At the r2SCAN meta-GGA level, Y4Rh7Sn6 (Im-3m) shows an energy of the highest-frequency phonon mode of 29 meV.

At the PBEsol+SOC level, hexagonal Hf$_2$S (P6$_3$/mmc, no. 194) shows an energy of the highest-frequency phonon mode of 41 meV.

At the r2SCAN meta-GGA level, orthorhombic NdNiSn (Pnma, no. 62) shows an energy of the highest-frequency phonon mode of 23 meV.

According to PBEsol on HSE06 bands, electrons in pyrite-type SnO2 (Pa-3) has an energy of the highest-frequency phonon mode of 85 meV.

According to r2SCAN meta-GGA, Nb4CoSi (P4/mcc) has an energy of the highest-frequency phonon mode of 52 meV.

At the r2SCAN meta-GGA level, orthorhombic Zr$_6$ON$_2$ (Pnnm, no. 58) shows an energy of the highest-frequency phonon mode of 61 meV.

According to r2SCAN meta-GGA, trigonal HfZr$_2$C$_3$ (P-3m1, no. 164) has an energy of the highest-frequency phonon mode of 85 meV.

According to r2SCAN meta-GGA, cubic ZrB$_{12}$ (Fm-3m, no. 225) has an energy of the highest-frequency phonon mode of 140 meV.